{"compound": "CuBi2O4", "space_group": "P4/ncc", "method": "r2SCAN+U", "unit-cell volume [Å³]": 423.1, "number of formula units Z": 4}
{"compound": "Te4Sb3AsI4", "space_group": "Cm", "method": "r2SCAN+D3(BJ)", "unit-cell volume [Å³]": 873.4, "number of formula units Z": 2}